1. CaAuZn3 [I4mm]: r2SCAN+SOC formation energy from the elements -0.42 eV atom⁻¹
2. MoSnO5 [P-1]: r2SCAN+rVV10 formation energy from the elements -1.98 eV atom⁻¹
3. ZrMnSe3 [P21/m]: r2SCAN+rVV10 formation energy from the elements -1.31 eV atom⁻¹
4. lithium azide [C2/m]: LDA formation energy from the elements -0.40 eV atom⁻¹ [experimental value: formation enthalpy = 10.8 kJ/mol (298 K)]